Calculated properties

Crystal & Space group & Case & observed & Theory & Remark & Result \\
\hline
MnCoRuSb & F-43m & - & - & DFT (r2SCAN) & - & convex hull distance ΔE$_{hull}$ 43 meV/atom; cohesive energy 4.38 eV atom⁻¹; density of states at the Fermi level 0.32 per eV per atom; bare electronic specific heat coefficient γ 2.96 mJ/(mol K²); density 9.79 g/cm³; ΔH$_{f}$ (incl. SOC) -0.172 eV atom⁻¹ \\
Sc$_{4}$AlGeN$_{2}$ & P$\bar{6}$m2, No. 187 & - & - & DFT (r2SCAN) & - & convex hull distance ΔE$_{hull}$ 141 meV/atom; cohesive energy 5.48 eV atom⁻¹; density of states at the Fermi level 0.43 per eV per atom; bare electronic specific heat coefficient γ 8.00 mJ/(mol K²); density 4.06 g/cm³ \\
Al$_{2}$SnTe & I$\bar{4}$2d, No. 122 & - & - & r²SCAN+rVV10 & - & Cv (T = 50 K) 33.6 J/(mol K); Cv (T = 100 K) 59.2 J/(mol K); Cv (T = 200 K) 84.0 J/(mol K); Cv (T = 298 K) 92.0 J/(mol K); Cv (T = 600 K) 97.6 J/(mol K); Cv (T = 1000 K) 99.2 J/(mol K) \\
Nb$_{6}$Co$_{7}$ mu phase & - & - & - & PBEsol+DMFT & - & γ 67.05 mJ/(mol K²) \\
Ca$_{2}$SnSe$_{3}$ & P$\bar{3}$m1, No. 164 & - & - & r²SCAN+rVV10 & - & Cv (T = 50 K) 59.4 J/(mol K); Cv (T = 100 K) 111.0 J/(mol K); Cv (T = 200 K) 138.0 J/(mol K); Cv (T = 298 K) 144.0 J/(mol K); Cv (T = 600 K) 148.2 J/(mol K); Cv (T = 1000 K) 149.4 J/(mol K) \\
Hf4ZrN5 & R3m & - & - & r²SCAN, harmonic, at constant volume & - & harmonic vibrational heat capacity at 298 K calculated with r2SCAN 196 J/(mol K) \\
Ni$_{4}$Ga$_{3}$Si & R3, No. 146 & - & - & DFT (r2SCAN) & - & convex hull distance ΔE$_{hull}$ 36 meV/atom; cohesive energy 4.40 eV atom⁻¹; density of states at the Fermi level 0.24 per eV per atom; bare electronic specific heat coefficient γ 4.56 mJ/(mol K²); density 8.22 g/cm³ \\
TaRuCoAl & P4mm, No. 99 & - & - & PBEsol+DMFT & - & γ 6.564 mJ/(mol K²) \\
LaMnC & P4/nmm, No. 129 & - & - & r²SCAN+rVV10 & - & convex hull distance ΔE$_{hull}$ 50 meV/atom; cohesive energy 5.32 eV atom⁻¹; density of states at the Fermi level 0.65 per eV per atom; bare electronic specific heat coefficient γ 4.59 mJ/(mol K²); density 6.55 g/cm³ \\
Fe5Pt & Cmmm & - & - & DFT (r2SCAN) & - & convex hull distance ΔE$_{hull}$ 0.0 meV/atom; cohesive energy 4.99 eV atom⁻¹; density of states at the Fermi level 0.38 per eV per atom; bare electronic specific heat coefficient γ 5.34 mJ/(mol K²); density 10.47 g/cm³; ΔH$_{f}$ (incl. SOC) -0.160 eV atom⁻¹ \\
titanium(IV) sulfide (TiS$_{2}$) & P4$_{2}$/mnm, No. 136 & at 6 GPa & TiS2 (P-3m1) at ambient pressure: Sommerfeld coefficient = 0.81 mJ/(mol K²) (powder, low-temperature heat capacity) & PBEsol+DMFT & - & γ 0.309 mJ/(mol K²) \\
BeHgCuS$_{3}$ & Imm2, No. 44 & - & - & PBEsol+DMFT & - & γ 5.508 mJ/(mol K²) \\
ScZrSn & P4/nmm, No. 129 & - & - & DFT (r2SCAN) & - & convex hull distance ΔE$_{hull}$ 1 meV/atom; cohesive energy 4.95 eV atom⁻¹; density of states at the Fermi level 0.54 per eV per atom; bare electronic specific heat coefficient γ 3.81 mJ/(mol K²); density 5.93 g/cm³; ΔH$_{f}$ (incl. SOC) -0.627 eV atom⁻¹ \\
MgAlF$_{5}$·2H$_{2}$O & Imma, No. 74 & - & - & DFT (r2SCAN) & - & phonon entropy at 50 K 9 J/(mol K); phonon entropy at 100 K 43 J/(mol K); phonon entropy at 200 K 125 J/(mol K); phonon entropy at 298 K 200 J/(mol K); phonon entropy at 600 K 367 J/(mol K); phonon entropy at 1000 K 506 J/(mol K) \\
Zn$_{2}$GeSiAs$_{4}$ & I$\bar{4}$2m, No. 121 & - & - & DFT (r2SCAN) & - & phonon entropy at 50 K 26.4 J/(mol K); phonon entropy at 100 K 81.6 J/(mol K); phonon entropy at 200 K 180.0 J/(mol K); phonon entropy at 298 K 250.4 J/(mol K); phonon entropy at 600 K 383.2 J/(mol K); phonon entropy at 1000 K 484.0 J/(mol K) \\
RbBaPS4 & Pnma & - & - & r²SCAN+rVV10 & - & phonon entropy at 50 K 42.0 J/(mol K); phonon entropy at 100 K 99.4 J/(mol K); phonon entropy at 200 K 184.1 J/(mol K); phonon entropy at 298 K 243.6 J/(mol K); phonon entropy at 600 K 357.7 J/(mol K); phonon entropy at 1000 K 444.5 J/(mol K) \\
RhTiRuSe4 & Cm & - & - & DFT (r2SCAN) & - & convex hull distance ΔE$_{hull}$ 61 meV/atom; cohesive energy 4.53 eV atom⁻¹; density of states at the Fermi level 0.56 per eV per atom; bare electronic specific heat coefficient γ 9.17 mJ/(mol K²); density 7.29 g/cm³ \\
MoFe$_{2}$GaN & P4/mmm, No. 123 & - & - & DFT (r2SCAN) & - & convex hull distance ΔE$_{hull}$ 144 meV/atom; cohesive energy 4.69 eV atom⁻¹; density of states at the Fermi level 0.44 per eV per atom; bare electronic specific heat coefficient γ 5.20 mJ/(mol K²); density 8.16 g/cm³ \\
Sc$_{8}$CAs$_{3}$Te$_{4}$ & R$\bar{3}$m, No. 166 & - & - & DFT (r2SCAN) & - & convex hull distance ΔE$_{hull}$ 48 meV/atom; cohesive energy 4.96 eV atom⁻¹; density of states at the Fermi level 0.45 per eV per atom; bare electronic specific heat coefficient γ 16.8 mJ/(mol K²); density 5.26 g/cm³; ΔH$_{f}$ (incl. SOC) -1.365 eV atom⁻¹ \\
GeSi64 & P-43m & - & - & DFT (r2SCAN) & - & Cv (T = 50 K) 162 J/(mol K); Cv (T = 100 K) 507 J/(mol K); Cv (T = 200 K) 1040 J/(mol K); Cv (T = 298 K) 1300 J/(mol K); Cv (T = 600 K) 1528 J/(mol K); Cv (T = 1000 K) 1586 J/(mol K) \\
YZrNi$_{10}$ & Pmmm, No. 47 & - & - & DFT (r2SCAN) & - & convex hull distance ΔE$_{hull}$ 15 meV/atom; cohesive energy 4.98 eV atom⁻¹; density of states at the Fermi level 0.71 per eV per atom; bare electronic specific heat coefficient γ 20.0 mJ/(mol K²); density 8.25 g/cm³ \\
Hg$_{3}$GaI & P1, No. 1 & - & - & r²SCAN+rVV10 & - & convex hull distance ΔE$_{hull}$ 70 meV/atom; cohesive energy 1.42 eV atom⁻¹; density of states at the Fermi level 0.18 per eV per atom; bare electronic specific heat coefficient γ 2.15 mJ/(mol K²); density 9.43 g/cm³; ΔH$_{f}$ (incl. SOC) -0.065 eV atom⁻¹ \\
V6MoW3 & Amm2 & - & - & PBEsol+DMFT & - & γ 28.00 mJ/(mol K²) \\
W$_{60}$Zr$_{26}$Ta$_{14}$ glass & - & - & - & DFT (r2SCAN) & a learned potential made the glass & density of states at the Fermi level 0.80 per eV per atom; bare Sommerfeld coefficient 2.3 ×10⁻⁴ k_B/K per atom \\